Computed values

With r2SCAN, we obtain for MgZnW2N4 in P-3m1 a 3d orbital population per Zn atom (occupied states) of 10, a Zn 3d-band center vs. VBM (occupied states) of -7.80 eV, a 5d orbital population per W atom (occupied states) of 4.0, a W 5d-band center vs. VBM (occupied states) of -4.76 eV, a 2p orbital population per N atom (occupied states) of 4.4 and a N 2p-band center vs. VBM (occupied states) of -5.47 eV.
With r2SCAN, we obtain for Sc4SiTe3 in P2/c a 3d orbital population per Sc atom (occupied states) of 1.9, a band center ε_3d − E$_F$ of occupied Sc states of -2.61 eV, a 3p orbital population per Si atom (occupied states) of 3.4, a band center ε_3p − E$_F$ of occupied Si states of -2.27 eV, a 5s orbital population per Te atom (occupied states) of 1.7 and a band center ε_5s − E$_F$ of occupied Te states of -12.45 eV.